DFT results

Formula & Space group & System & Functional & Remark & Peak thermoelectric power factor per relaxation time at room temperature [×10¹⁰ W/(m K² s)] & Peak thermoelectric power factor per relaxation time at 600 K [×10¹⁰ W/(m K² s)] & Peak thermoelectric power factor per relaxation time at 900 K [×10¹⁰ W/(m K² s)] \\
\hline
monoclinic Ba2ZnSbP & P2_1/m & mobile electrons & r2SCAN + spin-orbit coupling & The undoped crystal's own electrons and holes change the coefficient by 10 μV/K or more up to 10¹⁸ per cm³ at 600 K and up to 10¹⁹ at 900 K, and the second set's often at heavier doping and lower temperature too. Those values, of which some even have their sign reversed, hang on the gap, and on giving electrons and holes the same relaxation time. r2SCAN usually makes a gap too narrow. HSE06 gives these bands a gap of 0.92 eV & 17 & 37 & 50 \\
monoclinic BeAlSiO4(OH) & P2_1/c & mobile electrons & r2SCAN + spin-orbit coupling & - & 2.8 & 8.2 & 15 \\
triclinic C4H7N8NaO3 & P-1 & p-type carriers & r2SCAN + spin-orbit coupling & The holes are so heavy that they may hop rather than move in bands, which the calculation assumes & 4.3 & 5.5 & 6.0 \\
Sr2ZnN2 & I4/mmm & holes & r2SCAN + spin-orbit coupling & The undoped crystal's own electrons and holes change the coefficient by 10 μV/K or more up to 10¹⁸ per cm³ at 900 K, and the second set's often at heavier doping and lower temperature too. Those values hang on the gap, and on giving electrons and holes the same relaxation time. r2SCAN usually makes a gap too narrow. HSE06 gives these bands a gap of 1.64 eV & 15 & 33 & 50 \\